DFT results

Gd2O2(SeO4) (I-42m, No. 121), Gd-155 Mossbauer data by r2SCAN => Gd Mössbauer isomer shift with respect to a source in SmPd3 0.55 mm/s, gadolinium nuclear quadrupole coupling e²Qq -9.12 mm/s, EFG tensor eigenvalue Vzz for Gd -20.7 ×10²¹ V/m², quadrupole asymmetry parameter for gadolinium 0.15